DFT results

| compound | space group | case | functional | result |
|---|---|---|---|---|
| tetragonal Ag5ZnGa8 | I-4 | - | DFT-r2SCAN | number of 4d electrons per silver atom in filled states 9.7; band center ε_4d − E_F of occupied Ag states -5.36 eV; number of 3d electrons per zinc atom in filled states 9.9; band center ε_3d − E_F of occupied Zn states -7.90 eV; number of 4s electrons per gallium atom in filled states 1.3; band center ε_4s − E_F of occupied Ga states -6.13 eV |
| Ra2LaBiO6 | R-3 | - | SOGGA | lowest optical phonon frequency at Γ (imaginary shown as negative) 17.57 1/cm; mean electronic dielectric constant ε_∞ 5.056; directionally averaged long-wavelength refractive index 2.249; n_e − n_o -0.020 |
| triclinic C21H15NO3 | P-1 | - | r²SCAN+rVV10 | calculated direct gap E_g^dir 2.13 eV |
| Ge5Si10C | P3m1 | +1% biaxial strain in the (0001) plane | DFT-PBEsol | density of states within about 0.4 eV of the Fermi energy 0.086 states/eV per atom; E_strain 2.421 meV per atom; avg. in-plane stress (+ = tension) 2.024 GPa |